At the DFT (r2SCAN) level, Au6InGa in P4/mmm shows an average Bader volume per Au atom of 19.0 Å^3, an average Bader volume per In atom of 15.4 Å^3 and an average Bader volume per Ga atom of 13.2 Å^3.

At the DFT (r2SCAN) level, ZnIn2SnF6 in R-3 shows an average Bader volume per Zn atom of 8.8 Å^3, an average Bader volume per In atom of 24.6 Å^3, an average Bader volume per Sn atom of 21.2 Å^3 and an average Bader volume per F atom of 13.5 Å^3.

At the DFT (r2SCAN) level, Co₃RhIr₁₂ in P4/mmm, No. 123 shows an average Bader volume per Co atom of 9.3 Å^3, an average Bader volume per Rh atom of 12.5 Å^3 and an average Bader volume per Ir atom of 14.9 Å^3.

At the DFT (r2SCAN) level, Ti₆RuRh₅ in Immm, No. 71 shows an average Bader volume per Ti atom of 9.5 Å^3, an average Bader volume per Ru atom of 19.9 Å^3 and an average Bader volume per Rh atom of 19.9 Å^3.

At the r2SCAN+rVV10 level, FrCuUS₃ in Cmcm, No. 63 shows an average Bader volume per Fr atom of 40.2 Å^3, an average Bader volume per Cu atom of 13.5 Å^3, an average Bader volume per U atom of 19.4 Å^3 and an average Bader volume per S atom of 29.2 Å^3.

According to r2SCAN+rVV10, Ge₃Cl₅F in Cm, No. 8 has an average Bader volume per Ge atom of 19.9 Å^3, an average Bader volume per Cl atom of 30.9 Å^3 and an average Bader volume per F atom of 16.3 Å^3.

According to r2SCAN+rVV10, La₄AuBr₅ in C2/m, No. 12 has an average Bader volume per La atom of 24.5 Å^3, an average Bader volume per Au atom of 38.4 Å^3 and an average Bader volume per Br atom of 38.7 Å^3.

According to DFT (r2SCAN), Ca5InGa4 in P4/mmm has an average Bader volume per Ca atom of 15.0 Å^3, an average Bader volume per In atom of 39.3 Å^3 and an average Bader volume per Ga atom of 34.2 Å^3.

According to DFT (r2SCAN), Y₂MgHf in P4/mmm, No. 123 has an average Bader volume per Y atom of 21.7 Å^3, an average Bader volume per Mg atom of 29.9 Å^3 and an average Bader volume per Hf atom of 36.5 Å^3.

At the r2SCAN+rVV10 level, KPdPu₂Se₄ in Cmcm, No. 63 shows an average Bader volume per K atom of 20.5 Å^3, an average Bader volume per Pd atom of 20.7 Å^3, an average Bader volume per Pu atom of 20.9 Å^3 and an average Bader volume per Se atom of 32.0 Å^3.

At the DFT (r2SCAN) level, Cs₃LaSb₂O₆ in P3̄m1, No. 164 shows an average Bader volume per Cs atom of 35.0 Å^3, an average Bader volume per La atom of 18.8 Å^3, an average Bader volume per Sb atom of 28.9 Å^3 and an average Bader volume per O atom of 16.8 Å^3.

At the DFT (r2SCAN) level, Ac₂AsO₂ in P1̄, No. 2 shows an average Bader volume per Ac atom of 24.1 Å^3, an average Bader volume per As atom of 34.7 Å^3 and an average Bader volume per O atom of 15.5 Å^3.

At the DFT (r2SCAN) level, NdCoSi₂ in Cmcm, No. 63 shows an average Bader volume per Nd atom of 18.6 Å^3, an average Bader volume per Co atom of 14.6 Å^3 and an average Bader volume per Si atom of 17.7 Å^3.

According to r2SCAN+U+rVV10, KCuCoCl₅ in C2/c, No. 15 has an average Bader volume per K atom of 20.8 Å^3, an average Bader volume per Cu atom of 11.1 Å^3, an average Bader volume per Co atom of 12.7 Å^3 and an average Bader volume per Cl atom of 29.6 Å^3.

According to DFT (r2SCAN), Ca3LaIn2 in Pmc21 has an average Bader volume per Ca atom of 17.6 Å^3, an average Bader volume per La atom of 30.6 Å^3 and an average Bader volume per In atom of 56.4 Å^3.

At the r2SCAN+rVV10 level, tin monosulfide in P3m1, No. 156 shows an average Bader volume per Sn atom of 26.7 Å^3 and an average Bader volume per S atom of 28.6 Å^3.

At the r2SCAN+rVV10 level, K₃MnU₂Se₆ in C2/m, No. 12 shows an average Bader volume per K atom of 21.3 Å^3, an average Bader volume per Mn atom of 13.7 Å^3, an average Bader volume per U atom of 21.7 Å^3 and an average Bader volume per Se atom of 36.8 Å^3.

According to DFT (r2SCAN), Y₆NiS₅ in C2/m, No. 12 has an average Bader volume per Y atom of 15.4 Å^3, an average Bader volume per Ni atom of 28.9 Å^3 and an average Bader volume per S atom of 27.3 Å^3.

At the DFT (r2SCAN) level, Ta5Nb5Mo2 in C2/m shows an average Bader volume per Ta atom of 18.0 Å^3, an average Bader volume per Nb atom of 16.7 Å^3 and an average Bader volume per Mo atom of 18.7 Å^3.

According to r2SCAN+U, Eu₂Mn(BO₃)₂ in C2/m, No. 12 has an average Bader volume per Eu atom of 17.4 Å^3, an average Bader volume per Mn atom of 9.7 Å^3, an average Bader volume per B atom of 1.6 Å^3 and an average Bader volume per O atom of 13.6 Å^3.

According to r2SCAN+rVV10, CdC₆O₄Cl₂·3H₂O in C2/c, No. 15 has an average Bader volume per Cd atom of 15.1 Å^3, an average Bader volume per H atom of 1.9 Å^3, an average Bader volume per C atom of 7.7 Å^3, an average Bader volume per O atom of 16.3 Å^3 and an average Bader volume per Cl atom of 26.6 Å^3.

At the DFT (r2SCAN) level, sodium permanganate in P2₁/c, No. 14 shows an average Bader volume per Na atom of 8.5 Å^3, an average Bader volume per Mn atom of 7.1 Å^3 and an average Bader volume per O atom of 17.0 Å^3.

At the DFT (r2SCAN) level, ScIr₂Zn in P4/mmm, No. 123 shows an average Bader volume per Sc atom of 9.0 Å^3, an average Bader volume per Ir atom of 19.8 Å^3 and an average Bader volume per Zn atom of 11.2 Å^3.

According to DFT (r2SCAN), Pd₂PtB in Imm2, No. 44 has an average Bader volume per Pd atom of 14.9 Å^3, an average Bader volume per Pt atom of 17.2 Å^3 and an average Bader volume per B atom of 6.0 Å^3.